Ti3VGa4 in Pmma by DFT-r2SCAN → unit cell volume 242.1 Å³, number of formula units Z 2
Al2Zr3 in P4_2/mnm by DFT-r2SCAN → conventional cell volume 409.4 Å³, number of atoms in the cell 20
GeSiW in Ibam by DFT-r2SCAN → unit cell volume (Z = 8) 341.9 Å³
BaBr8Fe2Tl in P1 by r²SCAN+U+rVV10 → unit-cell volume 416.2 Å³, number of formula units Z 1
CaO9Sr2Ti3 in P4/mmm by DFT-r2SCAN → unit-cell volume (Z = 1) 176.4 Å³, volume per atom 11.76 Å³
C12Cl8N4S2 in C2/m by rVV10 → cell volume 855.0 Å³, number of atoms in the cell 52
Nb7W6O30 in P3 by DFT-HSE06 → cell volume V (43 atoms) 565.6 Å³
Cr2MnRu in Pmmm by DFT-r2SCAN → unit cell volume 53.80 Å³, number of atoms in the cell 4, volume per atom 13.45 Å³
CrGa4Ge in Cm by DFT-r2SCAN → unit cell volume 2845 Å³, number of atoms in the cell 156
Co3CrGa2W2 in Pn-3m by DFT-PBE → volume of the unit cell (Z = 2) 205.9 Å³
silicon(IV) sulfide in P6_322 by DFT-HSE06 → cell volume V (12 atoms) 336.5 Å³
γ-CuBr in F-43m by BEEF-vdW → unit cell volume 196.1 Å³, number of formula units Z 4
Co2KSe3 in Cmcm by DFT-r2SCAN → volume of the conventional unit cell (24 atoms) 597.8 Å³
In16Sn15TeO56 in R-3m by DFT-r2SCAN → unit-cell volume (hexagonal axes) 3252 Å³, number of formula units Z 3, volume per atom 12.32 Å³
Ag3ZrO6 in R-3 by DFT-r2SCAN → unit cell volume (hexagonal axes, 30 atoms) 392.4 Å³
Bi3SSb2 in P-3m1 by BEEF-vdW → unit cell volume 186.9 Å³, number of atoms in the cell 6
FeIr2Sn3 in Cmmm by AM05 → unit cell volume (Z = 2) 224.8 Å³
Al4CuGe2Na2Pt in P4mm by DFT-r2SCAN → cell volume V (Z = 1) 182.7 Å³
GaLi2Rh in F-43m by DFT-PBEsol → cell volume V (Z = 4) 207.2 Å³
Ba2Bi3In2 in C2/m by r²SCAN+rVV10 → cell volume V 1046 Å³, number of atoms in the cell 28, volume per atom 37.36 Å³
SnTi2SSe5 in P3m1 by rev-vdW-DF2 → volume of the unit cell (Z = 1) 204.8 Å³
InLiSn in F-43m by DFT-r2SCAN → unit cell volume (12 atoms) 273.6 Å³, volume per atom 22.80 Å³
AlInMg6 in P4/mmm by optB88-vdW → unit cell volume 173.4 Å³, number of formula units Z 1
Be2GeN4Th in I-42m by DFT-r2SCAN → cell volume V 174.4 Å³, number of formula units Z 2
Se5S3 in P1 by PET-OMAD-S+D3(BJ) (machine-learned potential) → volume of the unit cell 185.9 Å³, number of formula units Z 1
NaTlCoCl4 in P21/m by r²SCAN+U+rVV10 → conventional cell volume (14 atoms) 363.0 Å³
BrINa4Pb2Sb2 in R3m by HSE06+D3 → volume of the unit cell (hexagonal axes) 883.2 Å³, number of atoms in the cell 30
ilmenite-type sodium metabismuthate by DFT-PBEsol → cell volume (hexagonal axes) 434.8 Å³, number of formula units Z 6, volume per atom 14.49 Å³
CaGa2Si2 in P-3m1 by AM05 → unit cell volume 102.3 Å³, number of atoms in the cell 5
Cl6IrRh in C2 by r²SCAN+rVV10 → volume of the conventional unit cell 351.5 Å³, number of atoms in the cell 16
sodium tetrahydridogallate in I4_1/a by DFT-r2SCAN → volume of the unit cell 280.8 Å³, number of atoms in the cell 24
CuGaRh2 in Fm-3m by DFT-r2SCAN → volume of the unit cell 209.1 Å³, number of atoms in the cell 16, volume per atom 13.07 Å³